Computed values

With HSE, we obtain for ZnCaOS (No. 186) a unit cell volume of 139.6 Å³, a number of formula units Z of 2 and a volume per atom of 17.45 Å³.